First-principles data

We ran r2SCAN+rVV10 on GaUI4 (C2/m) and found that its hole mass within layers is 4.8 m_e, its hole density of states mass is 7.2 m_e, its effective density of valence states at 300 K is 4.8e+20 per cm³, its distance to the next valence band of its spin is 0.00 eV and its distance to the valence top of the other spin is 0.91 eV.